First-principles data

Within LDA, TaRh6In5 [Cmmm] is found to have a V/N of 15.7 Å3/atom.